crystal, space group, method, average interband dielectric loss factor ε″ over the 800–2500 nm band
tetragonal Ba2NiPdN, P4/mmm, DFT (r2SCAN), 13
VMnAl, P4/nmm, DFT (r2SCAN), 30
trigonal Ti2S3, P-31c, DFT (r2SCAN), 20
hexagonal Hf4InC2P, P-6m2, DFT (r2SCAN), 16
orthorhombic Zr3Al, Pmmn, DFT (r2SCAN), 47
Pd3PtSi4, Pm, DFT (r2SCAN), 17
cubic perovskite BaNbO3, Pm-3m, DFT (r2SCAN), 0.25
monoclinic AgSb2Se4, C2/m, r²SCAN+rVV10, 3.9